Calculated properties

Mg₂CoCr₃S₈ in No. 166 | Boltzmann equation in r²SCAN (remark: without scattering by spins) | ratio of κL in the most conductive direction to that in the least conductive at room temperature (Boltzmann transport, r²SCAN): 1.03 | lowest directional κL at room temperature (r2SCAN, phonon BTE): 19.98 W/(m K) | average lattice thermal conductivity at room temperature (r2SCAN): 20.19 W/(m K)
GdGaCl in No. 164 | Boltzmann equation in r²SCAN+rVV10 (remark: without scattering by electrons or spins) | ratio of κL in the most conductive direction to that in the least conductive at room temperature (Boltzmann transport, r²SCAN): 9.99 | lowest directional κL at room temperature (r2SCAN, phonon BTE): 0.91 W/(m K) | average lattice thermal conductivity at room temperature (r2SCAN+rVV10): 6.37 W/(m K)